First-principles data

When CaGa2Al in Pnma is calculated with r2SCAN meta-GGA, the reflectance (450 nm) is 57 %, the reflectance (550 nm) is 54 %, the reflectance (633 nm) is 51 % and the reflectance (650 nm) is 51 %.

When SrIrAl4 in Cmcm is calculated with r2SCAN meta-GGA, the unscreened plasma energy of free electrons is 4.52 eV, the least unscreened plasma energy over polarisations is 3.42 eV, the lowest plasmon is 14.88 eV, the plasmonic quality −ε1/ε2 at 633 nm is 0.57, the sunlight absorbed by an opaque piece is 34 % and the daylight through a 10 nm film is 31 %.